Simulation summary

At the AMSET without the carriers' screening of phonons (r2SCAN's bands fitted to HSE06's, with spin-orbit coupling) level, Bi$_{2}$OSe$_{2}$ (P4/nmm, tetragonal) shows an AMSET-calculated hole mobility μ$_{h}$ at 300 K of 141 cm² V⁻¹ s⁻¹, a maximum p-type power factor at 300 K from AMSET of 14.9 μW/(cm K²), a S (AMSET, p = 10¹⁹ cm⁻³, T = 300 K) of 248 μV K⁻¹, a ZT_max (p-type, T = 300 K, κ$_{ph}$ assumed) of 0.35, an AMSET hole mobility along the second-best axis at 300 K of 211 cm² V⁻¹ s⁻¹ and an inverse hole lifetime due to polar phonons in the impurity-free crystal at 300 K of 71.5 per ps.
At the HSE level, Ga$_{3}$AlN$_{2}$As$_{2}$ (Cm, monoclinic) (remark: doubtful: it includes the strain energy of another functional's geometry) shows a formation energy of -0.2 eV/atom.
At the r2SCAN+rVV10 level, Ba$_{2}$CuO$_{2}$I$_{2}$ (I4/mmm, tetragonal) shows an energy above hull (E$_{hull}$) of 54 meV/atom, a cohesive energy of 4.42 eV/atom, a density of 5.88 g cm⁻³ and a formation energy with SOC of -1.958 eV/atom.
At the r²SCAN level, Na2HgO2 (I4/mmm) (at 300 K) shows a κ$_{lat}$ (a axis) of 5.2 W m-1 K-1, a lattice thermal conductivity κ$_{l}$ in the b direction of 5.2 W m-1 K-1 and a lattice part of the thermal conductivity along c of 8.2 W m-1 K-1.
At the rigid-ion Morse (force field) level, NiO (R-3m, rhombohedral) (uniaxial ε_[1-100] = -3%, ε$_{⊥}$ = 0) shows a highest zone-center phonon frequency of the computed cell of 752.3 cm^-1, a total energy per atom referenced to zero strain of 9.597 meV/atom and a stress along the uniaxial loading direction (positive for tension) of -11.52 GPa.
At the r2SCAN+rVV10 shifted to the HSE06 gap level, Li$_{3}$Pm$_{3}$ZrSe$_{8}$ (R-3m, rhombohedral) (remark: 4f levels left out) shows a theoretical onset–gap separation (E$_{onset}$ − E$_{gap}$) of 0.55 eV, a direct-transition absorption onset at α = 10 × 10⁴ cm⁻¹ of 2.88 eV, an α$_{direct}$ at λ = 589 nm of 0.33 per μm and a photovoltaic efficiency limit of a 0.5 μm film from direct optical transitions of 13.6 %.
According to r²SCAN, HfTiSbP (P-3m1) has a plasma energy of 2.38 eV, a root mean square (RMS) electron velocity on the Fermi surface of 3.71 ×10⁵ m/s, an electrical resistivity times electron MFP of 35.6 ×10⁻¹⁶ Ω m², a minimum unscreened plasma frequency of 2.03 eV, a maximum Drude plasma frequency of 2.53 eV and a product of resistivity and electron mean free path along the most favourable axis of 30.9 ×10⁻¹⁶ Ω m².
At the HSE level, Ca$_{3}$AlAs$_{3}$ (Pnma, orthorhombic) shows a theoretical bandgap energy of 1.4 eV.
According to r2SCAN shifted to the HSE06 gap, Bi$_{6}$AmO$_{12}$ (R-3, rhombohedral) has a theoretical onset–gap separation (E$_{onset}$ − E$_{gap}$) of 0.20 eV, a direct-transition absorption onset at α = 10 × 10⁴ cm⁻¹ of 1.23 eV and a photovoltaic efficiency limit of a 0.5 μm film from direct optical transitions of 25.6 %.
According to HSE, the neutral H interstitial in WPtCu (P4/nmm, tetragonal) (54-atom supercell) has a density of electronic states g(E) within roughly 0.4 eV on either side of the Fermi level of 0.265 states/eV per atom.
According to r²SCAN, Zr3SnCN (P-3m1) has a D(E$_{F}$) of 0.22 per eV per atom.
At the HSE level, SrCaLa$_{2}$Ag$_{2}$S$_{6}$ (Pm, monoclinic) shows a cell volume per atom of 24 A^3/atom.
At the r2SCAN+rVV10 shifted to the HSE06 gap level, CaGa$_{2}$Br$_{8}$ (C2/m, monoclinic) shows a direct-transition absorption onset at α = 1 × 10⁴ cm⁻¹ of 4.39 eV, a theoretical onset–gap separation (E$_{onset}$ − E$_{gap}$) of 0.09 eV, a direct-transition absorption onset at α = 10 × 10⁴ cm⁻¹ of 5.20 eV, an α$_{direct}$ at λ = 589 nm of 0.00 per μm and a photovoltaic efficiency limit of a 0.5 μm film from direct optical transitions of 0.0 %.
At the r2SCAN+U level, K$_{2}$Ni(NO$_{3}$)$_{4}$ (Cc, monoclinic) shows a number of electrons in occupied 2p states per O atom of 4.5 and a band center ε_2p − E$_{VBM}$ of occupied O states of -3.44 eV.
According to r²SCAN, IrK2Cl4F2 (#139) has a valence-band hole effective mass within the ab plane of 5.4 m₀ and a hole eff. mass (c direction) of 3.0 m₀.
At the r2SCAN+rVV10 level, a tetragonal TaMoN (001)/cubic ZrN (100) stack shows a work of interfacial separation of 1.38 J m⁻², a shortest interatomic distance across the interface of 2.27 Å and a ΔΦ (TaMoN relative to ZrN) of 0.59 eV.